Calculated properties

| Crystal | Symmetry | Case | Functional | Mean electron effective mass [electron masses] |
|---|---|---|---|---|
| PuRuF6 | P-1 | - | r²SCAN | 13.00 |
| KRb5Cu2Br4 | C2/m | fixed KRb5Au2Br4 cell | HSE | 0.68 |